Simulation summary

r2SCAN+rVV10 gives ScPSe<sub>4</sub> [C2/m] (at 600 K) a median speed (heat carriers along the worst direction) of 1.1 km/s and a median lifetime (heat carriers along the worst direction) of 8.9 ps.
HSE06+SOC predicts that Ga<sub>4</sub>As<sub>3</sub>N [P-43m] has a undoped Seebeck coefficient with scattering by density of states (300 K) of -91 μV/K, a undoped Seebeck coefficient with scattering by density of states (600 K) of -90 μV/K and a undoped Seebeck coefficient with scattering by density of states (900 K) of -89 μV/K.
r2SCAN+rVV10 with HSE06 band edges gives tetragonal tin monoxide (001) deposited on cubic rubidium sulfide (110) a valence offset (film less substrate) of 0.599 eV and a conduction offset (film less substrate) of -2.12 eV.
r2SCAN+rVV10 predicts that C<sub>10</sub>H<sub>18</sub>CdO<sub>9</sub> [C2/c] has a distance to the next valence band of 0.00 eV.
HSE06 predicts that CuCdCl4·4H2O [P-1] has an electronic permittivity of 2.93, a refractive index of 1.71, a birefringence of 0.149, a reflectance below the gap of 0.069 and an electronic polarisability of 20.6 Å³ per formula unit.
r²SCAN predicts that IrCu<sub>2</sub> [P-3m1] has an interband ε2 (3 eV) of 13 and an interband ε2 (5 eV) of 5.9.
r²SCAN predicts that CaPt<sub>4</sub>Si<sub>2</sub>(100) surface [P4<sub>2</sub>/mnm] has a surface energy of 1.31 J/m².
r²SCAN predicts that In<sub>12</sub>GaBi<sub>3</sub> [P4/mmm] has a resistivity times mean free path along worst axis of 12.5 ×10⁻¹⁶ Ω m².
r²SCAN predicts that Ba<sub>5</sub>SrO<sub>6</sub>(131) surface [C2/m] (outermost layer Ba<sub>5</sub>SrO<sub>6</sub>, subsurface Ba<sub>5</sub>SrO<sub>6</sub>, from the bulk band edges) has a surface electron affinity of 0.87 eV.
r2SCAN+rVV10 predicts that RhSeBr [P21/m] has a volume of 22.5 Å³ per atom.
r²SCAN gives BaAg<sub>2</sub>Al<sub>2</sub> [I4/mmm] a permittivity at 633 nm (ε1) of -13 and a permittivity at 633 nm (ε2) of 18.
r2SCAN0 gives K<sub>2</sub>BrI [P4/mmm] a calculated band gap of 6.17 eV.
r²SCAN gives BaPdPtIn<sub>2</sub> [P4/nmm] a field gradient Vzz (Ba) of 0.75 ×10²¹ V/m², a field gradient's asymmetry (Ba) of 0.00, a quadrupole coupling size (Ba) of 4.27 MHz, a highest NQR line (Ba) of 2.14 MHz, a field gradient Vzz (Pd) of 8.50 ×10²¹ V/m² and a field gradient's asymmetry (Pd) of 0.00.
HSE06+SOC gives Cu<sub>3</sub>PSe<sub>4</sub> (copper selenophosphate) [Pmn2<sub>1</sub>] a undoped carriers of each sign (600 K) of 1.8e+15 per cm³ and a undoped carriers of each sign (900 K) of 1.3e+17 per cm³.
r2SCAN+rVV10 gives amorphous silicon calcium zirconium oxynitride (Si<sub>0.64</sub>Ca<sub>0.23</sub>Zr<sub>0.13</sub>O<sub>0.812</sub>N<sub>0.638</sub>) (remark: a learned potential made the glass) a harmonic heat capacity (100 K) of 0.220 J/(g K), a harmonic heat capacity (150 K) of 0.356 J/(g K), a harmonic heat capacity (200 K) of 0.469 J/(g K), a harmonic heat capacity (250 K) of 0.562 J/(g K), a harmonic heat capacity (300 K) of 0.637 J/(g K) and a harmonic heat capacity (400 K) of 0.747 J/(g K).
r²SCAN gives Pd<sub>7</sub>Bi [Fm-3m] a states at Fermi level with spin-orbit coupling of 1.12 per eV per atom.